Computed values

r²SCAN run on Ca16PdAl12 (Cm) finished: magnetization M = 0.02 Bohr magnetons per atom
r²SCAN + SOC run on sodium silicide (NaSi) (C2/c), electrons in the conduction band finished: maximum PF/τ at 300 K = 23 ×10¹⁰ W/(m K² s), maximum PF/τ at 600 K = 61 ×10¹⁰ W/(m K² s), maximum PF/τ at 900 K = 84 ×10¹⁰ W/(m K² s)
r²SCAN+rVV10 with HSE06 band edges run on orthorhombic RuP2(010) on monoclinic As2Te3(001) finished: VBO (RuP2 − As2Te3) = -0.70 eV, CBO (RuP2 − As2Te3) = -0.32 eV
r²SCAN run on pyrargyrite (Ag3SbS3) finished: minimum optical phonon frequency ω_min at the Γ point (imaginary modes negative) = 15.21 cm⁻¹
r²SCAN+rVV10 run on SiBr4 (P2_1/c) finished: second-order elastic constant C44 = 5.8 GPa, second-order elastic constant C55 = 5.2 GPa, second-order elastic constant C66 = 5.5 GPa, second-order elastic constant C15 = 1.5 GPa, second-order elastic constant C25 = -1.1 GPa, second-order elastic constant C35 = 0.5 GPa
r²SCAN+rVV10 run on HgTlSbS3 (P2_1/m) finished: average Bader charge of Tl = 0.64 e, average Bader charge of Hg = 0.52 e, average Bader charge of Sb = 1.27 e, average Bader charge of S = -0.81 e
r²SCAN run on TiV2Ru intermetallic (Immm) finished: occupation n_3d per Ti atom = 2.9, occupied Ti 3d band center relative to the Fermi level = -2.12 eV, occupation n_3d per V atom = 3.9, occupied V 3d band center relative to the Fermi level = -1.54 eV, occupation n_4d per Ru atom = 7.4, occupied Ru 4d band center relative to the Fermi level = -3.10 eV
r²SCAN+rVV10 run on Fm-3m Pd(110) on F-43m AgI(110) (remark: this method failed a lab check: work of separation) finished: ideal work of separation (W_sep) = 1.70 J/m²
r²SCAN+rVV10 run on Pd2Ni4Zn5Cd intermetallic (I4/mmm) finished: formation energy from the elements = -0.29 eV/atom
r²SCAN+rVV10 run on C16H24Br2N4O2S2 (P-1) finished: average Bader charge of C = 0.18 e, average Bader charge of H = 0.24 e, average Bader charge of O = -1.23 e, average Bader charge of N = -1.33 e, average Bader charge of S = 0.32 e, average Bader charge of Br = -0.73 e
r²SCAN+U run on barium dysprosium cobalt oxide (BaDy2CoO5) (Pnma) finished: main component Vzz of the EFG tensor at Ba = 10.5 ×10²¹ V/m², asymmetry parameter η of the Ba EFG tensor = 0.02, absolute value of the nuclear quadrupole coupling constant of barium = 59.9 MHz, max. NQR freq. (Ba) = 30.0 MHz, main component Vzz of the EFG tensor at Co = 9.60 ×10²¹ V/m², asymmetry parameter η of the Co EFG tensor = 0.54
HSE06 + SOC run on Ga2Cu2TeS3 (C2) finished: Seebeck coefficient at zero doping and T = 900 K = -618 μV/K
HSE run on C6H12O14P2Zn (P-1) finished: calculated band gap Eg = 4.74 eV
r²SCAN run on copper magnesium rhodium fluoride (CuMgRhF6) (P4_2nm) finished: centroid of the Cu-projected phonon DOS = 148 cm⁻¹, centroid of the Mg-projected phonon DOS = 314 cm⁻¹, centroid of the Rh-projected phonon DOS = 236 cm⁻¹, centroid of the F-projected phonon DOS = 290 cm⁻¹
r²SCAN run on V6W3Ru intermetallic (P2_1/m) finished: plasma frequency ωp = 5.00 eV, rms band velocity at the Fermi level = 4.78 ×10⁵ m/s, ρ0 × λ = 10.3 ×10⁻¹⁶ Ω m², minimum unscreened plasma frequency = 4.79 eV, ħω_p (max) = 5.32 eV, resistivity–mean free path product along the best axis = 9.21 ×10⁻¹⁶ Ω m²
HSE run on cesium rubidium potassium arsenide (Cs3RbK2As2) (P3m1) finished: formation energy from the elements = -0.33 eV/atom
r²SCAN+U shifted to the HSE06 gap run on magnesium cobalt iron oxide (Mg30CoFeO32) (P4/mmm) finished: refractive index in the long-wavelength limit = 1.72, ε∞ = 2.97, refractive index at 589 nm = 1.74, Δn (long-wavelength limit) = 0.002, optical anisotropy Δn (589 nm) = 0.002, Abbe number = 58
r²SCAN run on CoNi2 (Immm) finished: hyperbolic spectral bandwidth Δ(ħω) = 0.00 eV, interband ε2 averaged over 800–2500 nm = 47
r²SCAN run on K2Co2PdSe4 (Fmmm) finished: CBM effective mass = 0.85 m_e
r²SCAN+rVV10 with HSE06 band edges run on rhombohedral ZnGeO3(0001) on rhombohedral Al2O3(0001) finished: VBO (ZnGeO3 − Al2O3) = -0.87 eV, CBO (ZnGeO3 − Al2O3) = -4.60 eV
r²SCAN run on CaPd4ZnSb2 (R-3m) finished: Fermi-level density of states g(EF) in the presence of SOC = 0.43 per eV per atom
GGA-PBEsol run on pyrite-type FeTe2 finished: magnetization M = 0.00 Bohr magnetons per atom
r²SCAN+rVV10 run on cesium copper sulfide (Cs4Cu6S5) (P31m) finished: calculated smallest direct gap = 2.15 eV
SevenNet-l3i5 (machine-learned potential) run on VNi intermetallic (P2/m) finished: Hill shear modulus = 32.72 GPa, isotropic Young's modulus in the Voigt–Reuss–Hill (VRH) scheme = 93.45 GPa, Poisson's ratio from the Hill-averaged bulk and shear moduli = 0.428, polycrystalline longitudinal elastic wave velocity vl = 5.810 km s⁻¹, S-wave velocity of the polycrystalline material = 2.060 km s⁻¹, Debye characteristic temperature from elastic data = 306.1 K